Computed values

Compound & Symmetry & Method & Volume of the unit cell (12 atoms) [Å³] \\
\hline
ScPdAs & F-43m & PET-OMat-S (machine-learned potential) & 231.3 \\